C12H12CoN10O2 in P21/c by r²SCAN+rVV10 => magnetic moment per formula unit 0.00 μB
Sr2HfMnO6 in I4/m by GGA-PBEsol (remark: other calculations of this phase find no net moment) => total magnetic moment 3.0 μB per formula unit